Compound, Space group, Case, Method, Remark, Result
Cu3AuS2, "R-3m, No. 166", -, r2SCAN meta-GGA, -, energy above hull 99 meV/atom; cohesive energy 3.63 eV/atom; density 5.99 g/cm³; formation energy with spin-orbit coupling -0.117 eV/atom
monoclinic ZrO2, -, (Ge_Zr–O_i) defect complex, HSE06 hybrid DFT, -, binding energy (positive if they attract) (Ge_Zr(0) + O_i(+2) → Ge_Zr–O_i(+2)) 0.55 eV; binding energy (positive if they attract) (Ge_Zr(0) + O_i(+1) → Ge_Zr–O_i(+1)) 0.66 eV; binding energy (positive if they attract) (Ge_Zr(0) + O_i(0) → Ge_Zr–O_i(0)) 0.48 eV; binding energy (positive if they attract) (Ge_Zr(0) + O_i(-2) → Ge_Zr–O_i(-2)) 0.39 eV; binding energy (positive if they attract) (Ge_Zr(-2) + O_i(-2) → Ge_Zr–O_i(-4)) -0.18 eV
Ca2AgAu4Al3, "P-4m2, No. 115", -, r2SCAN meta-GGA, -, colour CIELAB (L*) 90; colour CIELAB (a*) -2; colour CIELAB (b*) 5; colour CIELAB (C*) 5
YSc4InN6, "P3m1, No. 156", -, optB88-vdW, -, calculated band gap 0.42 eV
Nb3Ga2 on In2AsP(001), -, -, r2SCAN with HSE06 band edges, this method failed its lab check, electron barrier -0.15 eV; hole barrier 0.90 eV
Mn2Al13, "P-1, No. 2", -, r2SCAN meta-GGA, -, elastic constant (C45) 3.4 GPa; elastic constant (C46) 6.0 GPa; elastic constant (C56) 6.0 GPa
MgPdSn, Pnma, (201) surface, r2SCAN meta-GGA, -, work function 3.99 eV
Rb3Tb2DyO6, "C2/m, No. 12", -, r2SCAN meta-GGA, -, "electrons per atom (filled shells, O 2p) 5.1; band centre from the valence band top (filled shells, O 2p) -1.03 eV"
Ba2CuZn3Ga4, P-4m2, -, r2SCAN meta-GGA, -, interband ε2 (3 eV) 13; interband ε2 (5 eV) 5.4
HgSiF6, R-3, -, HSE06 with spin-orbit coupling where it matters, -, mean electron effective mass 0.70 electron masses
Rb3CuCd2Cl9, "C2/m, No. 12", -, r2SCAN+U+rVV10, -, formation energy -1.61 eV per atom
BaSr2Mg2, "P4/mbm, No. 127", -, r2SCAN meta-GGA, -, colour CIELAB (L*) 78; colour CIELAB (a*) 5; colour CIELAB (b*) 3; colour CIELAB (C*) 6